Calculated properties

compound & theory & remark & ΔV$_{T}$ [V] & thickness increment Δt [Å] & E$_{form}$ per cation w.r.t. crystalline oxide [eV] \\
\hline
amorphous SiO$_{2}$/largely crystalline HfO$_{2}$ with a mixed oxide layer of 50% Ac and 50% Tl at 3.6×10¹⁴ cations/cm² & r2SCAN & a learned potential made the glass; this method failed its lab check & -0.551 & 1.508 & -0.927 \\